Calculated properties

According to DFT (r2SCAN), Ni2 Pd13 (space group #2) has a unit-cell volume of 217.9 Å³ and a number of formula units Z of 1.
At the DFT (r2SCAN) level, antifluorite Li₂Te shows a unit cell volume (12 atoms) of 276.4 Å³.
At the PET-MAD-S 1.6 (machine-learned potential) level, Al4 C2 Si1 (space group #160) shows a cell volume V (hexagonal axes) of 287.6 Å³ and a number of atoms in the cell of 21.
According to DFT-PBEsol, O5 Ta1 V1 (space group #8) has a unit cell volume (14 atoms) of 180.3 Å³.
At the DFT-PBEsol level, Ru7 Ti5 (space group #164) shows a conventional cell volume of 179.6 Å³ and a number of formula units Z of 1.
At the rev-vdW-DF2 level, Mn1 P1 S3 (space group #12) shows a cell volume (20 atoms) of 398.6 Å³.
At the r²SCAN+rVV10 level, Ni1 Si2 Zr1 (space group #63) shows a unit cell volume of 231.0 Å³ and a number of atoms in the cell of 16.
According to SevenNet-0 (machine-learned potential), Al1 F8 Sc1 Tl2 (space group #139) has a volume of the conventional unit cell of 399.9 Å³ and a number of atoms in the cell of 24.
At the r²SCAN+rVV10 level, Cu2PSe4F (space group P-1) shows a unit-cell volume (Z = 4) of 673.9 Å³ and a volume per atom of 21.06 Å³.
At the DFT (r2SCAN) level, Ba2 In3 Mg6 (space group #189) shows a unit-cell volume of 335.5 Å³ and a number of formula units Z of 1.
At the DFT (r2SCAN) level, Al1 C4 Si1 W6 (space group #187) shows a unit cell volume of 146.3 Å³ and a number of formula units Z of 1.
At the DFT (LDA) level, Ir7 Zr1 (space group #225) shows a volume of the conventional unit cell (32 atoms) of 457.0 Å³ and a volume per atom of 14.28 Å³.
According to DFT-PBEsol, Lu1 S4 Sc5 Se4 (space group #2) has a volume of the unit cell (Z = 1) of 291.7 Å³.
According to DFT (r2SCAN), ZrZnGa (space group C2/m) has a unit cell volume of 204.6 Å³ and a number of atoms in the cell of 12.
At the WC level, Au2 S1 (space group #224) shows a cell volume of 145.1 Å³ and a number of atoms in the cell of 6.
At the r²SCAN+rVV10 level, RbLiBr2 (space group Cmcm) shows a conventional cell volume of 490.4 Å³ and a number of formula units Z of 4.